Computed values

When rhombohedral B$_4$C is calculated with HSE06+D3, the unit cell volume (hexagonal axes, Z = 9) is 323.6 Å³.
We ran HISS on CrNi5 (P-62m) (remark: doubtful) and found that its unit cell volume is 72.49 Å³ and its number of formula units Z is 1.
When ScAl$_2$N$_3$ (P3m1) is calculated with PET-OMat-S (machine-learned potential), the unit cell volume is 71.74 Å³ and the number of atoms in the cell is 6.
When Co4Sc3Cr2V3O16 (P21) is calculated with DFT (r2SCAN), the unit cell volume (Z = 2) is 609.8 Å³.
When RbFeNbTe3 (P21/m) is calculated with r2SCAN+rVV10, the unit cell volume (Z = 2) is 348.0 Å³.
When PdNi2Sn (P4/mmm) is calculated with PET-OMat-S (machine-learned potential), the unit cell volume (4 atoms) is 56.66 Å³.
We ran r2SCAN+rVV10 on SrAl$_2$O(BO$_3$)$_2$ (R-3c) and found that its unit cell volume (hexagonal axes, 72 atoms) is 996.5 Å³.
We ran hybrid DFT (HSE06) on Hf3InP (Cmcm) and found that its unit cell volume is 416.1 Å³ and its number of formula units Z is 4.
We ran DFT-PBEsol on C12H8Br2AuN4 (No. 2) and found that its unit cell volume (27 atoms) is 366.7 Å³.
When Ag6AlIn3 (Cm) is calculated with DFT-PBEsol, the unit cell volume is 368.8 Å³, the number of formula units Z is 2 and the volume per atom is 18.44 Å³.
We ran DFT (r2SCAN) on YH (Fm-3m) and found that its unit cell volume (Z = 32) is 1104 Å³.
When Cs$_2$NbPAs (Immm) is calculated with SevenNet-l3i5 (machine-learned potential) (remark: doubtful: it relaxed to a cell whose proportions differ from the given one's by over 8%), the unit cell volume (10 atoms) is 436.2 Å³ and the volume per atom is 43.62 Å³.
When Ca$_4$Hf$_4$O$_{11}$ (Pm) is calculated with DFT (r2SCAN), the unit cell volume is 254.2 Å³, the number of formula units Z is 1 and the volume per atom is 13.38 Å³.
We ran DFT (r2SCAN) on Ti15Ru (Pm-3m) and found that its unit cell volume (16 atoms) is 270.4 Å³.
We ran HSE06+D3 on C20H16Br2 (P-1) and found that its unit cell volume is 404.7 Å³ and its number of formula units Z is 1.
When BiAsS$_3$ (Pnma) is calculated with r2SCAN+rVV10 (remark: doubtful: it relaxed to a cell whose proportions differ from the given one's by over 8%), the unit cell volume is 469.3 Å³, the number of formula units Z is 4 and the volume per atom is 23.46 Å³.
We ran DFT-PBEsol on Pb$_4$Sn$_4$Se$_5$STe$_2$ (Fmm2) and found that its unit cell volume (64 atoms) is 1804 Å³ and its volume per atom is 28.19 Å³.
When CoBi2O6 (P-31m) is calculated with r2SCAN+rVV10, the unit cell volume is 111.5 Å³ and the number of atoms in the cell is 9.
When Sc$_{10}$FeRu (P-1) is calculated with hybrid DFT (HSE06), the unit cell volume is 265.4 Å³ and the number of formula units Z is 1.
We ran DFT-PBE on Bi$_2$FeAlO$_6$ (P4/mmm) and found that its unit cell volume (Z = 1) is 111.7 Å³.
When FeCo$_2$Ir$_2$ZnGa$_2$ (Imma) is calculated with DFT-PBEsol, the unit cell volume (32 atoms) is 398.2 Å³ and the volume per atom is 12.44 Å³.
When Sc3ZnGa2 (P4/mmm) is calculated with r2SCAN+D3(BJ), the unit cell volume (Z = 1) is 109.0 Å³.
When Ag5CuSn2 (Pm) is calculated with PET-OMat-S (machine-learned potential), the unit cell volume is 149.5 Å³ and the number of formula units Z is 1.
We ran DFT (r2SCAN) on InSe (I-42d) and found that its unit cell volume (Z = 8) is 494.9 Å³ and its volume per atom is 30.93 Å³.
We ran PW91 on SiGe (Pmma) and found that its unit cell volume is 88.10 Å³ and its number of formula units Z is 2.
We ran optB88-vdW on Ba2Ca8ZnCd (I4/mmm) and found that its unit cell volume is 943.6 Å³ and its number of formula units Z is 2.
We ran DFT (r2SCAN) on Ti$_2$Mo$_2$AlC$_3$ MAX phase and found that its unit cell volume (16 atoms) is 185.4 Å³.
We ran r2SCAN+rVV10 on As2S3 (Pmn21) and found that its unit cell volume (10 atoms) is 262.7 Å³ and its volume per atom is 26.27 Å³.
We ran optB88-vdW on ZrTaTi$_2$ (Fm-3m) and found that its unit cell volume is 294.7 Å³, its number of atoms in the cell is 16 and its volume per atom is 18.42 Å³.
When V$_2$Co$_2$Pt (P4/mbm) is calculated with DFT (r2SCAN), the unit cell volume (10 atoms) is 122.3 Å³.
When HfSiO$_4$ (F-43m) is calculated with DFT (LDA), the unit cell volume (Z = 4) is 546.4 Å³ and the volume per atom is 22.77 Å³.
We ran DFT-PBE on Si2CGe (Pmn21) and found that its unit cell volume is 120.2 Å³ and its number of atoms in the cell is 8.